| crystal | space group | theory | electrical resistivity at 300 K [μΩ·cm] |
|---|---|---|---|
| Ti2NbAl5 | Pmm2 | PBEsol | 21 |
| Zr₂RuZn intermetallic | #123 | r2SCAN | 27 |